Simulation summary

Compound & Space group & Functional & Result \\
\hline
Nb2 O7 Ti1 & Cm & r²SCAN & Ti–O nearest-neighbor distance 1.73 Å; Nb–O nearest-neighbor distance 1.77 Å \\
BaCoAl4 & Pmma & r²SCAN & Co–Al nearest-neighbor distance 2.30 Å; Ba–Al nearest-neighbor distance 3.42 Å \\
Ba2PdSi3 & Fmmm & r²SCAN & distance between nearest silicon atoms 2.41 Å; Pd–Si nearest-neighbor distance 2.46 Å; Ba–Pd nearest-neighbor distance 3.46 Å \\
Fe4 Ni1 & Fmmm & r²SCAN & Fe–Ni nearest-neighbor distance 2.43 Å; distance between nearest iron atoms 2.47 Å \\
P2 Sn1 & Pa-3 & r²SCAN & distance between nearest phosphorus atoms 2.14 Å; Sn–P nearest-neighbor distance 2.69 Å \\
beta-NaHSO4 & - & r²SCAN & H–O nearest-neighbor distance 1.00 Å; S–O nearest-neighbor distance 1.45 Å; Na–O nearest-neighbor distance 2.35 Å \\
Na2BiInSe4 & P2/m & r2SCAN+rVV10 & In–Se nearest-neighbor distance 2.80 Å; Bi–Se nearest-neighbor distance 2.92 Å; Na–Se nearest-neighbor distance 2.95 Å \\
In4 Pt1 Ru1 Sr2 & Amm2 & r²SCAN & Ru–In nearest-neighbor distance 2.77 Å; Pt–In nearest-neighbor distance 2.81 Å; Sr–Ru nearest-neighbor distance 3.08 Å; Sr–Pt nearest-neighbor distance 3.11 Å \\